First-principles data

crystal & symmetry & case & method & a* & CIELAB b* & chroma & flat-surface solar absorptance [%] & light transmittance τ$_v$ of a layer of thickness 10 nm under daylight illumination [%] & width of the spectral range with hyperbolic behavior [eV] \\
\hline
La$_8$Ti$_2$Nb$_2$W$_{12}$O$_{51}$ & P$\bar{3}$ & wavelength: 633, thickness: 10 & r²SCAN & 42 & -9 & 43 & 47 & 94 & 0.00 \\